[DFT (r2SCAN)] Sn2PtLa2 (C2/m): mean Bader charge on lanthanum atoms = 1.45 e, mean Bader charge on platinum atoms = -1.57 e, mean Bader charge on tin atoms = -0.66 e
[r²SCAN+rVV10] Tl3Cr2PuSe6 (C2/m): mean Bader charge on thallium atoms = 0.54 e, mean Bader charge on chromium atoms = 1.25 e, mean Bader charge on plutonium atoms = 1.69 e, mean Bader charge on selenium atoms = -0.97 e
[DFT (r2SCAN)] Y4Pt3Au (Pmm2): mean Bader charge on yttrium atoms = 1.75 e, mean Bader charge on platinum atoms = -1.80 e, mean Bader charge on gold atoms = -1.58 e
[DFT (r2SCAN)] InPd2Zr3 (P4/mmm): mean Bader charge on zirconium atoms = 1.28 e, mean Bader charge on palladium atoms = -1.45 e, mean Bader charge on indium atoms = -0.94 e